We ran DFT (r2SCAN) on ZnS (001) covered by Ti₃Rh₅ and found that its interfacial energy per unit area (γ_int) is 1.04 J/m^2.
We ran DFT (r2SCAN) on ZnO (101̄0) covered by Rh₂P and found that its interfacial energy per unit area (γ_int) is 1.47 J/m^2.
When GaN (101̄0) covered by ZrGa₂ is calculated with DFT (r2SCAN), the interfacial energy per unit area (γ_int) is 1.09 J/m^2.
When AlP (001) covered by ZrPt₃ is calculated with DFT (r2SCAN), the interfacial energy per unit area (γ_int) is 0.64 J/m^2.
When CoGa3 on ZnO(0001) is calculated with DFT (r2SCAN), the interfacial energy per unit area (γ_int) is 0.93 J/m^2.
When Si (100) covered by WSi₂, with interfacial As is calculated with DFT (r2SCAN), the interfacial energy per unit area (γ_int) is 1.63 J/m^2.
When ScCu on 4H-SiC(0001) is calculated with DFT (r2SCAN), the interfacial energy per unit area (γ_int) is 0.93 J/m^2.
We ran DFT (r2SCAN) on 6H-SiC (0001̄) covered by Ti₅Si₃ and found that its interfacial energy per unit area (γ_int) is 2.38 J/m^2.